{"formula": "PtPd3", "sg": "Cmmm", "xc": "EAM (force field)", "energy per atom referenced to the Pm-3m structure [meV atom⁻¹]": -7.86}